DFT results

Formula  Symmetry  Method  Result
Ga3AlN3P  P3m1, trigonal  HSE06  unit cell volume 105.8 Å³; number of atoms in the cell 8
Bi4As2SeS3  Cm, monoclinic  SevenNet-l3i5 (machine-learned potential)  unit cell volume 556.0 Å³; number of atoms in the cell 20
HgZn2O3  Fdd2  r²SCAN  unit cell volume (96 atoms) 1290 Å³; volume per atom 13.43 Å³
C3H12AlN  R3m  r2SCAN+D3(BJ)  unit cell volume (hexagonal axes) 471.3 Å³; number of atoms in the cell 51; volume per atom 9.241 Å³
In2Sn  Fm-3m, cubic  PBEsol  unit cell volume 351.7 Å³; number of atoms in the cell 12
AgInGeTe2S2  C2, monoclinic  r²SCAN  unit cell volume 411.9 Å³; number of formula units Z 2
Hg2Zn3SeTe4  Imm2  Stillinger-Weber (force field)  unit cell volume 585.0 Å³; number of formula units Z 2
Fe3Sn  Immm, orthorhombic  PBEsol  unit cell volume (8 atoms) 103.5 Å³
Zr6CoSb2  P-62m, hexagonal  r²SCAN  unit cell volume (9 atoms) 191.1 Å³; volume per atom 21.23 Å³
Ca3SnGe5P6  Cm, monoclinic  r²SCAN  unit cell volume (Z = 2) 644.0 Å³
NdCrS3  Pnma, orthorhombic  r²SCAN  unit cell volume (Z = 4) 384.0 Å³; volume per atom 19.20 Å³
half-Heusler ZrIrAs  -  r²SCAN  unit cell volume (Z = 4) 229.6 Å³; volume per atom 19.14 Å³
AuGa3  Pm-3n, cubic  vdW-DF-cx  unit cell volume 146.1 Å³; number of atoms in the cell 8
antiperovskite MgCo3C  Pm-3m, cubic  r²SCAN  unit cell volume (Z = 1) 53.45 Å³
Cd7Zn2S8Cl2  P-4m2, tetragonal  r2SCAN+rVV10  unit cell volume (Z = 1) 458.8 Å³
ZnSe  P4_2/mnm, tetragonal  SevenNet-l3i5 (machine-learned potential)  unit cell volume (Z = 4) 199.2 Å³
Pb4CaTe5  I4/mmm, tetragonal  PET-OMat-S (machine-learned potential)  unit cell volume (Z = 2) 700.1 Å³; volume per atom 35.00 Å³
Li4Cr2O5  Fddd, orthorhombic  PBE+U  unit cell volume (88 atoms) 890.6 Å³
CaPt3As  I4mm, tetragonal  r²SCAN  unit cell volume 184.0 Å³; number of atoms in the cell 10
ReRu  R-3m, rhombohedral  SevenNet-l3i5 (machine-learned potential)  unit cell volume (hexagonal axes, 6 atoms) 87.04 Å³
Pt3SiC32S16F48  P-1  r2SCAN+D4  unit cell volume 1440 Å³; number of formula units Z 1
TiCuAu4  Pmmm  r²SCAN  unit cell volume 98.16 Å³; number of atoms in the cell 6
Be32AsSe31  P-43m, cubic  r²SCAN  unit cell volume 1103 Å³; number of formula units Z 1
BaSr3Cu2  C2/m, monoclinic  PBEsol  unit cell volume 898.6 Å³; number of formula units Z 4
Cd5S4Te  I4/m, tetragonal  PBEsol  unit cell volume 421.4 Å³; number of formula units Z 2
SrPt3Cu2  P6/mmm, hexagonal  r²SCAN  unit cell volume (6 atoms) 104.4 Å³
SbAl2PAs2  Cm, monoclinic  PBE+D3  unit cell volume 305.4 Å³; number of formula units Z 2
zinc-blende GeC  -  PET-MAD-S 1.6 (machine-learned potential)  unit cell volume 95.36 Å³; number of formula units Z 4; volume per atom 11.92 Å³
SiGe3S4Se4  Imm2, orthorhombic  rVV10  unit cell volume 619.3 Å³; number of atoms in the cell 24
diaoyudaoite (NaAl11O17)  -  HSE06+D3  unit cell volume 598.6 Å³; number of formula units Z 2
Sn5SSe3Te  I4mm, tetragonal  PBEsol  unit cell volume 540.1 Å³; number of formula units Z 2; volume per atom 27.01 Å³
Ca3Hg2  P4/mbm  SevenNet-l3i5 (machine-learned potential)  unit cell volume 309.1 Å³; number of atoms in the cell 10